{"formula": "Cr₂NaS₄", "sg": "P2/m, #10", "case": "double counting: fixed, bands: r2scan, kelvin: 600", "xc": "r2SCAN+DMFT at 600 K with a fixed double counting", "proportion of states on the magnetic ions at the poorer edge of the DMFT band gap, defined as 0 if the gap is absent or set by a broad band [%]": 0.00}